{"formula": "monoclinic Ca₂Nb₂O₇", "sg": "P2₁, no. 4", "xc": "r²SCAN", "static dielectric constant κ": 36, "experimental value": "static permittivity 45 (298 K, approximate, at 50 MHz)"}
{"formula": "rhombohedral ZnC₂S₂O₆F₆", "sg": "R3̄, no. 148", "xc": "r2SCAN and r2SCAN+rVV10", "static dielectric constant κ": 4}
{"formula": "monoclinic CdAl₄O₇", "sg": "C2/c, no. 15", "xc": "r2SCAN0", "static dielectric constant κ": 9}
{"formula": "CaC2", "sg": "I4/mmm", "xc": "GGA-PBEsol", "static dielectric constant κ": 10}
{"formula": "monoclinic NaLiCa₂SbP", "sg": "Pm, no. 6", "xc": "GGA-PBEsol", "remark": "doubtful", "static dielectric constant κ": 12}
{"formula": "monoclinic NaLiZnSeS", "sg": "Cm, no. 8", "xc": "r²SCAN", "static dielectric constant κ": 9}
{"formula": "cubic LiYAuIn", "sg": "F4̄3m, no. 216", "case": "using the LiYAuAl cell parameters", "xc": "GGA-PBEsol", "remark": "doubtful", "static dielectric constant κ": 24}
{"formula": "ZnMnF5", "sg": "C2/c", "xc": "r2SCAN+U and HSE06", "static dielectric constant κ": 8}
{"formula": "rhombohedral Ba₂HfTa₂O₆(BO₃)₂", "sg": "R3̄, no. 148", "xc": "r2SCANh", "static dielectric constant κ": 14}
{"formula": "monoclinic SrAg₂GeSe₂S₂", "sg": "C2, no. 5", "xc": "r²SCAN", "static dielectric constant κ": 14}
{"formula": "tetragonal Ba₂ZrSnO₆", "sg": "P4/mmm, no. 123", "xc": "GGA-PBEsol", "static dielectric constant κ": 34}
{"formula": "half-Heusler NdPdBi", "xc": "r2SCAN and r2SCAN+rVV10", "static dielectric constant κ": 22}
{"formula": "tetragonal Ba₃Fe₂O₆", "sg": "I4/mmm, no. 139", "xc": "r2SCAN+U and HSE06", "static dielectric constant κ": 19}
{"formula": "rhombohedral NaBa₃SbO₆", "sg": "R3̄c, no. 167", "xc": "r²SCAN", "static dielectric constant κ": 14}
{"formula": "orthorhombic ScIn₂N₃", "sg": "Cmc2₁, no. 36", "xc": "GGA-PBEsol", "remark": "doubtful", "static dielectric constant κ": 13}
{"formula": "trigonal InSiSe₃", "sg": "P3̄1m, no. 162", "xc": "r2SCAN and r2SCAN+rVV10", "static dielectric constant κ": 13}
{"formula": "CsZnInCl6", "sg": "P312", "xc": "GGA-PBEsol", "static dielectric constant κ": 7}
{"formula": "tetragonal Hf₃SiO₈", "sg": "I4̄2m, no. 121", "xc": "r²SCAN", "static dielectric constant κ": 20}
{"formula": "α-RuP₄", "xc": "r²SCAN", "static dielectric constant κ": 20}
{"formula": "orthorhombic NaClO4", "sg": "Cmcm", "xc": "r²SCAN", "static dielectric constant κ": 5, "experimental value": "static permittivity 5.4 (298 K, at 60 MHz)"}
{"formula": "tetragonal Cs₂Rb₂Mg₄Sb₃As", "sg": "I4mm, no. 107", "xc": "GGA-PBEsol", "remark": "doubtful", "static dielectric constant κ": 13}
{"formula": "monoclinic CuSeO₄", "sg": "P2₁/m, no. 11", "xc": "r2SCAN and HSE06", "static dielectric constant κ": 7}
{"formula": "Ga2Te3", "sg": "I41md", "xc": "r2SCAN and r2SCAN+rVV10", "static dielectric constant κ": 9}
{"formula": "trigonal BaPtIrO₆", "sg": "P312, no. 149", "xc": "r2SCAN and HSE06", "static dielectric constant κ": 13}
{"formula": "orthorhombic YInS₃", "sg": "Ama2, no. 40", "xc": "r2SCAN and r2SCAN+rVV10", "static dielectric constant κ": 10}
{"formula": "monoclinic Ca₅MgS₆", "sg": "C2/m, no. 12", "xc": "r²SCAN", "static dielectric constant κ": 13}
{"formula": "TlAsF6", "sg": "R-3", "xc": "r²SCAN", "static dielectric constant κ": 9}
{"formula": "trigonal ScInAl₂O₆", "sg": "P3̄m1, no. 164", "xc": "GGA-PBEsol", "static dielectric constant κ": 13}
{"formula": "In2O3", "sg": "C2/m", "xc": "GGA-PBEsol", "remark": "doubtful", "static dielectric constant κ": 23}
{"formula": "CsCuC2", "sg": "P42/mmc", "case": "+1.5% uniaxial strain along [110]", "xc": "r²SCAN", "static dielectric constant κ": 7}
{"formula": "ZnCdP4", "sg": "Pc", "case": "+3% shear strain between [010] and [001]", "xc": "r²SCAN", "static dielectric constant κ": 10}
{"formula": "MgTiF6", "sg": "Fm-3m", "xc": "r²SCAN", "static dielectric constant κ": 6}